DFT results

Formula, Space group, Functional, Remark, Result
hexagonal LiH, P63/mmc, r2SCAN+D4, -, unit cell volume 36.76 Å³; number of formula units Z 2
monoclinic SrLaNbVO6, Pc, HSE06, -, unit cell volume 255.0 Å³; number of atoms in the cell 20
wurtzite-derived BeSiN2, -, SCAN, -, unit cell volume (Z = 4) 132.8 Å³
Ba2MgCd3Ge4, C222, PBEsol, -, unit cell volume 482.9 Å³; number of formula units Z 2
tetragonal Ti2WNbC4, P4mm, PET-MAD-S 1.6 (machine-learned potential), -, unit cell volume (Z = 1) 84.10 Å³
Mg2ZrTaN4, Cmmm, PET-OMat-S (machine-learned potential), -, unit cell volume (16 atoms) 173.4 Å³
cubic MnPd2Ga, Fm-3m, MACE-MPA-0 (machine-learned potential), -, unit cell volume (16 atoms) 239.3 Å³
Cu2BeSiSe4, I-4, PBEsol, -, unit cell volume 308.3 Å³; number of formula units Z 2; volume per atom 19.27 Å³
Sc2TiPt3, Immm, r2SCAN, -, unit cell volume (Z = 2) 210.6 Å³
rhombohedral PbCrF6, R-3, PBEsol, doubtful, "unit cell volume (hexagonal axes, 24 atoms) 368.2 Å³"
LaMn2P2, I4/mmm, r2SCAN, -, unit cell volume 185.4 Å³; number of atoms in the cell 10; volume per atom 18.54 Å³
zircon-type HfSiO4, -, MACE-MPA-0 (machine-learned potential), -, unit cell volume (Z = 4) 264.1 Å³